Computed values

beta-GeSe2 [P2_1/c], As substituting for Ge (AsGe), at (0.16, 0.5, 0.3) on a 4e lattice site / HSE / free-to-bound emission linewidth at 300 K (electron capture in charge state +1): 0.43 eV
monoclinic CuAlTeSe [Cc], Fe substituting for Cu (FeCu) / r2SCAN with HSE06 band edges / free-to-bound emission linewidth at 300 K (electron capture in charge state +1): 0.20 eV